Computed values

Calculations on ottemannite Sn2S3 with r2SCAN+rVV10 yield a tin phonon band centre of 112 cm⁻¹ and a sulfur phonon band centre of 235 cm⁻¹.
Calculations on BaGaAlO4 [#5] with r²SCAN yield a barium phonon band centre of 91 cm⁻¹, a gallium phonon band centre of 258 cm⁻¹, an aluminum phonon band centre of 488 cm⁻¹ and an oxygen phonon band centre of 441 cm⁻¹.
With r²SCAN, we obtain for RuIrF6 [#149] a ruthenium phonon band centre of 247 cm⁻¹, an iridium phonon band centre of 182 cm⁻¹ and a fluorine phonon band centre of 353 cm⁻¹.
Calculations on NaAcS2 [#141] with r2SCAN+rVV10 yield a sodium phonon band centre of 129 cm⁻¹, an actinium phonon band centre of 88 cm⁻¹ and a sulfur phonon band centre of 192 cm⁻¹.
Calculations on Mn3FeO8 [#186] with r2SCAN+U yield a manganese phonon band centre of 335 cm⁻¹, an iron phonon band centre of 277 cm⁻¹ and an oxygen phonon band centre of 479 cm⁻¹.
With r²SCAN, we obtain for AgCrSnSe4 [Imma] a silver phonon band centre of 85 cm⁻¹, a chromium phonon band centre of 213 cm⁻¹, a tin phonon band centre of 126 cm⁻¹ and a selenium phonon band centre of 151 cm⁻¹.
Calculations on K4CdBr6 [#167] with r2SCAN+rVV10 yield a potassium phonon band centre of 104 cm⁻¹, a cadmium phonon band centre of 97 cm⁻¹ and a bromine phonon band centre of 87 cm⁻¹.
Calculations on CuCd2GaS4 [#8] with r²SCAN yield a copper phonon band centre of 99 cm⁻¹, a cadmium phonon band centre of 102 cm⁻¹, a gallium phonon band centre of 164 cm⁻¹ and a sulfur phonon band centre of 257 cm⁻¹.
Calculations on SrCo2Al9 [P6/mmm] with r²SCAN yield a strontium phonon band centre of 85 cm⁻¹, a cobalt phonon band centre of 244 cm⁻¹ and an aluminum phonon band centre of 267 cm⁻¹.
Calculations on KMnBr3 [#62] with r2SCAN+U+rVV10 yield a potassium phonon band centre of 104 cm⁻¹, a manganese phonon band centre of 140 cm⁻¹ and a bromine phonon band centre of 100 cm⁻¹.
With r²SCAN, we obtain for AgCuAl2O4 [#187] a silver phonon band centre of 141 cm⁻¹, a copper phonon band centre of 172 cm⁻¹, an aluminum phonon band centre of 423 cm⁻¹ and an oxygen phonon band centre of 520 cm⁻¹.
Calculations on Hg2Ge2AsP3 [#5] with r²SCAN yield a mercury phonon band centre of 62 cm⁻¹, a germanium phonon band centre of 187 cm⁻¹, an arsenic phonon band centre of 178 cm⁻¹ and a phosphorus phonon band centre of 291 cm⁻¹.
Calculations on IrWO6 [#14] with r²SCAN yield an iridium phonon band centre of 226 cm⁻¹, a tungsten phonon band centre of 160 cm⁻¹ and an oxygen phonon band centre of 459 cm⁻¹.
Calculations on K3ZrIr2O9 [#194] with r²SCAN yield a mean phonon frequency of 311 cm⁻¹, a θD (from mean phonon frequency) of 597 K, a largest phonon DOS gap of 185 cm⁻¹, an energy of zero-point lattice vibrations of 57.9 meV/atom and a cv at 298 K of 0.410 kJ/(kg K).
With r2SCAN+rVV10, we obtain for MgBr2·2H2O [#12] a magnesium phonon band centre of 254 cm⁻¹, an oxygen phonon band centre of 388 cm⁻¹, a hydrogen phonon band centre of 1609 cm⁻¹ and a bromine phonon band centre of 99 cm⁻¹.
Calculations on TaMnCoGa [#216] with r²SCAN yield a tantalum phonon band centre of 152 cm⁻¹, a manganese phonon band centre of 264 cm⁻¹, a cobalt phonon band centre of 229 cm⁻¹ and a gallium phonon band centre of 197 cm⁻¹.
Calculations on NO3Br [#19] with r2SCAN+rVV10 yield a nitrogen phonon band centre of 900 cm⁻¹, a bromine phonon band centre of 123 cm⁻¹ and an oxygen phonon band centre of 481 cm⁻¹.
Calculations on BaZn2O3 [#71] with r²SCAN yield a barium phonon band centre of 102 cm⁻¹, a zinc phonon band centre of 181 cm⁻¹ and an oxygen phonon band centre of 353 cm⁻¹.
Calculations on Cu3PO4 [P-3m1] with r²SCAN yield a copper phonon band centre of 125 cm⁻¹, a phosphorus phonon band centre of 617 cm⁻¹ and an oxygen phonon band centre of 481 cm⁻¹.
With r2SCAN+rVV10, we obtain for Ba4CaTe5 [#166] a barium phonon band centre of 84 cm⁻¹, a calcium phonon band centre of 139 cm⁻¹ and a tellurium phonon band centre of 84 cm⁻¹.
Calculations on Co2O(PO4) [#141] with r2SCAN+U yield a mean phonon frequency of 433 cm⁻¹, a θD (from mean phonon frequency) of 831 K, a largest phonon DOS gap of 342 cm⁻¹, an energy of zero-point lattice vibrations of 80.6 meV/atom and a cv at 298 K of 0.613 kJ/(kg K).
With r²SCAN, we obtain for orthorhombic perovskite TbRhO3 a terbium phonon band centre of 135 cm⁻¹, a rhodium phonon band centre of 245 cm⁻¹ and an oxygen phonon band centre of 448 cm⁻¹.